Computed values

Q: What does r2SCAN+rVV10 give for monoclinic AuBr2Cl2K (space group C2/c, No. 15)?
A: The conduction-band effective mass at 8° from [10−1] is 2.8 mₑ, the conduction-band effective mass at 21° from [101] is 8.6 mₑ and the conduction-band effective mass along b is 9.2 mₑ.

Task: estimate the DFT (PBEsol) result for tetragonal ruthenium(IV) oxide (space group P42/mnm, No. 136) (+1.5% uniaxial strain along [100], other dimensions held).
Answer: e-ph coupling constant 1.083 and electronic MFP λe (T = 300 K) 4.245 nm

Task: estimate the r2SCAN+rVV10 result for rhombohedral actinium iridium telluride Ac2IrTe (space group R-3m, No. 166).
Answer: Ac 6d partial density of states at the Fermi level per eV per Ac atom 0.71, Ac 5f partial density of states at the Fermi level per eV per Ac atom 0.10, Ir 5d partial density of states at the Fermi level per eV per Ir atom 0.082, Te 5s partial density of states at the Fermi level per eV per Te atom 0.012 and Te 5p partial density of states at the Fermi level per eV per Te atom 0.19

Q: What does hybrid DFT (HSE06) give for tetragonal Pd2CoIn intermetallic (space group P4/mmm, No. 123)?
A: The atomic volume is 15.7 A^3/atom.

Q: What does DFT (r2SCAN) give for tetragonal calcium rhodium phosphide CaRhP (space group I41md, No. 109)?
A: The elastic tensor component C11 is 154 GPa, the elastic tensor component C12 is 60.3 GPa, the elastic tensor component C13 is 90.4 GPa, the elastic tensor component C33 is 204 GPa, the elastic tensor component C44 is 37.3 GPa and the elastic tensor component C66 is 34.8 GPa.

Q: What does DFT (r2SCAN) give for monoclinic zinc orthotellurate (space group C2/c, No. 15)?
A: The elastic tensor component C44 is 66.9 GPa, the elastic tensor component C55 is 47.4 GPa, the elastic tensor component C66 is 48.6 GPa, the elastic tensor component C15 is -22.3 GPa, the elastic tensor component C25 is 0.0 GPa and the elastic tensor component C35 is -2.3 GPa.

Task: estimate the DFT (r2SCAN) result for triclinic Ag2O4P (space group P-1, No. 2).
Answer: conduction-band density-of-states effective mass 3.8 mₑ, electron effective density of states (Nc) at 300 K 1.8e+20 cm^-3, spacing of the two lowest conduction bands in the spin channel of the CBM 0.05 eV, hole mass 3.2 mₑ, hole density-of-states effective mass 7.9 mₑ and Nv at 300 K 5.6e+20 cm^-3

Task: estimate the DFT (r2SCAN) result for Hf2AlC (space group R-3m).
Answer: electron occupation of the 5d subshell per hafnium atom 2.9, centre of gravity of the occupied Hf 5d states with respect to the Fermi energy -2.86 eV, electron occupation of the 3p subshell per aluminum atom 2.3, centre of gravity of the occupied Al 3p states with respect to the Fermi energy -2.47 eV, electron occupation of the 2p subshell per carbon atom 3.3 and centre of gravity of the occupied C 2p states with respect to the Fermi energy -3.60 eV